DFT-r2SCAN predicts that SnInPd₄Mg₂ [R-3m] has an asymmetry parameter of the electric field gradient at Sn of 0.00. DFT-r2SCAN predicts that GaInRh₂Sc₄ [R-3m] has an asymmetry parameter of the electric field gradient at Ga of 0.00, an absolute value of eQV_zz/h at the gallium nucleus of 1.99 MHz and a frequency of the uppermost Ga NQR line of 0.995 MHz.